Simulation summary

r²SCAN+rVV10 gives SrSc2Te4 in No. 62 an energy above hull of 0.0 meV/atom, a cohesive energy of 4.53 eV/atom, a density of 5.32 g/cm³ and a formation energy with spin-orbit coupling of -1.611 eV/atom.
r2SCAN predicts that RbCe2(PO4)3 in No. 167 has an energy above hull of 0.0 meV/atom, a cohesive energy of 5.85 eV/atom and a density of 3.53 g/cm³.
r²SCAN+rVV10 gives Tl2AgBiCl6 in No. 14 an energy above hull of 16 meV/atom, a cohesive energy of 2.97 eV/atom, a density of 5.54 g/cm³ and a formation energy with spin-orbit coupling of -1.059 eV/atom.
r2SCAN gives Ba2PdUO6 in No. 12 an energy above hull of 34 meV/atom, a cohesive energy of 5.85 eV/atom, a density of 7.33 g/cm³ and a formation energy with spin-orbit coupling of -2.809 eV/atom.
r²SCAN+rVV10 gives Tl2TiTeO6 in No. 146 an energy above hull of 0.0 meV/atom, a cohesive energy of 4.68 eV/atom, a density of 6.81 g/cm³ and a formation energy with spin-orbit coupling of -1.723 eV/atom.
r²SCAN+U predicts that Ba2Cu2RhF12 in P-1 has an energy above hull of 6 meV/atom and a density of 5.27 g/cm³.
r²SCAN+rVV10 gives Ag2SnTeS2 in Imm2 an energy above hull of 67 meV/atom, a cohesive energy of 3.31 eV/atom, a density of 5.44 g/cm³ and a formation energy with spin-orbit coupling of -0.230 eV/atom.
r2SCAN predicts that BaAgGaF6 in No. 149 has an energy above hull of 51 meV/atom, a cohesive energy of 4.40 eV/atom and a density of 4.68 g/cm³.
r²SCAN+rVV10 predicts that Fr2RbYbCl6 in No. 225 has an energy above hull of 17 meV/atom, a density of 4.27 g/cm³ and a formation energy with spin-orbit coupling of -2.404 eV/atom.
r²SCAN+U+rVV10 predicts that FeCl3 in P312 has an energy above hull of 0.0 meV/atom and a density of 2.91 g/cm³. When FeCl3 (molysite, R-3) is measured, the density is 2.912 g/cm³ (calculated from cell, X-ray).
r²SCAN+rVV10 predicts that osmium oxide tetrafluoride in No. 14 has an energy above hull of 59 meV/atom, a cohesive energy of 4.22 eV/atom, a density of 5.90 g/cm³ and a formation energy with spin-orbit coupling of -1.736 eV/atom.
r²SCAN+rVV10 gives C17H14AgClN2O5 in No. 11 an energy above hull of 538 meV/atom, a cohesive energy of 4.78 eV/atom and a density of 1.85 g/cm³.
r2SCAN predicts that SrPbTeO6 in No. 163 has an energy above hull of 0.0 meV/atom, a cohesive energy of 4.31 eV/atom, a density of 6.28 g/cm³ and a formation energy with spin-orbit coupling of -1.615 eV/atom.
r²SCAN+U predicts that Mg2FeTaO6 in No. 11 has an energy above hull of 101 meV/atom, a density of 6.11 g/cm³ and a formation energy with spin-orbit coupling of -2.716 eV/atom.
r²SCAN+U gives RbCrPuO6 in No. 4 an energy above hull of 41 meV/atom and a density of 4.70 g/cm³.
r²SCAN+rVV10 gives C16H15Cl2NO2S in No. 2 an energy above hull of 267 meV/atom, a cohesive energy of 4.84 eV/atom and a density of 1.54 g/cm³.